Calculated properties

Compound & Space group & Functional & Result \\
\hline
Y$_3$NiAl$_4$ & Im$\bar{3}$m, #229 & PBEsol & unit cell volume (Z = 2) 328.5 Å³ \\
CaScTiPt$_2$ & I$\bar{4}$m2, #119 & r²SCAN & unit cell volume (Z = 2) 212.0 Å³; volume per atom 21.20 Å³ \\
TiGeN$_2$O & Cc, #9 & PBEsol & unit cell volume 308.3 Å³; number of atoms in the cell 20 \\
Ca$_4$H$_6$BrCl & C2/m, #12 & PET-OMat-S (machine-learned potential) & unit cell volume 354.4 Å³; number of formula units Z 2; volume per atom 14.77 Å³ \\
ordered Hg$_{0.25}$Zn$_{0.75}$Se & P3m1, #156 & PBEsol+U & unit cell volume (8 atoms) 186.6 Å³ \\
Ag6N2O6SeS & R3 & LDA & unit cell volume (hexagonal axes) 656.0 Å³; number of formula units Z 3 \\
Ti$_3$RuRh$_2$ & P4/mmm, #123 & PET-OMat-S (machine-learned potential) & unit cell volume (Z = 1) 89.04 Å³; volume per atom 14.84 Å³ \\
Mn6Ga5Al & Cmmm & PET-OMat-S (machine-learned potential) & unit cell volume (Z = 2) 320.6 Å³ \\
Cs$_2$Cd$_2$Cl$_3$Br$_3$ & P$\bar{6}$m2, #187 & PET-OMAD-S (machine-learned potential) & unit cell volume 319.3 Å³; number of atoms in the cell 10 \\
MgCuGa & I4mm, #107 & LDA & unit cell volume 89.66 Å³; number of atoms in the cell 6 \\
IrAl$_2$ & Fm$\bar{3}$m, #225 & SCAN+rVV10 & unit cell volume (12 atoms) 196.3 Å³ \\
CdCl2-type CoCl$_2$ & R$\bar{3}$m, #166 & vdW-DF-cx & unit cell volume (hexagonal axes) 170.5 Å³; number of atoms in the cell 9 \\
Pb$_3$HfZr$_2$O$_9$ & Cmmm, #65 & PBE & unit cell volume 439.3 Å³; number of formula units Z 2 \\
HI & P-421c & r2SCAN+rVV10 & unit cell volume (Z = 8) 453.1 Å³; volume per atom 28.32 Å³ \\
In$_2$Al$_3$GaN$_6$ & Cm, #8 & PET-OMAD-S (machine-learned potential) & unit cell volume (Z = 2) 291.2 Å³ \\
LiCoSi$_2$O$_6$ & R3, #146 & HSE06 & unit cell volume (hexagonal axes) 235.1 Å³; number of formula units Z 3; volume per atom 7.836 Å³ \\
NaCl-type BaSe & - & rev-vdW-DF2 & unit cell volume 287.4 Å³; number of atoms in the cell 8; volume per atom 35.92 Å³ \\
BaSrAgSbO6 & I-4 & LDA & unit cell volume 268.9 Å³; number of atoms in the cell 20 \\
CaRhGe & P4/nmm, #129 & PBEsol & unit cell volume 118.6 Å³; number of formula units Z 2 \\
Ca$_2$Pd$_2$Pt$_2$As$_3$ & I$\bar{4}$m2, #119 & r²SCAN & unit cell volume (Z = 2) 355.0 Å³; volume per atom 19.72 Å³ \\
C$_{24}$H$_{14}$N$_2$ & P2$_1$, #4 & r2SCAN+rVV10 & unit cell volume (80 atoms) 811.2 Å³; volume per atom 10.14 Å³ \\
Y4AgZn & P4/mmm & WC & unit cell volume 151.8 Å³; number of atoms in the cell 6; volume per atom 25.30 Å³ \\
GeBiTe3 & R-3 & r2SCAN+D3(BJ) & unit cell volume (hexagonal axes, 30 atoms) 1017 Å³; volume per atom 33.88 Å³ \\
ScHfSi & Pmc21 & r²SCAN & unit cell volume (Z = 8) 470.6 Å³ \\
orthorhombic CrN & Pmmn & PBEsol & unit cell volume (Z = 2) 33.44 Å³ \\
MgHg$_2$Zn$_3$Te$_6$ & P3m1, #156 & r²SCAN & unit cell volume 380.3 Å³; number of formula units Z 1 \\
CaRuSi & P4/nmm, #129 & r2SCAN+rVV10 & unit cell volume 118.7 Å³; number of atoms in the cell 6 \\
Y$_2$ScAg$_3$S$_6$ & P31m, #157 & HSE06 & unit cell volume 271.9 Å³; number of formula units Z 1 \\
3C-GeC & - & LDA & unit cell volume 93.93 Å³; number of formula units Z 4 \\
La$_3$P$_2$Te & Immm, #71 & WC & unit cell volume 347.5 Å³; number of atoms in the cell 12 \\
beta-Ba$_2$TiO$_4$ & - & r²SCAN & unit cell volume (Z = 4) 497.6 Å³ \\
YTeBr & Pmmn, #59 & rVV10 & unit cell volume 210.2 Å³; number of formula units Z 2 \\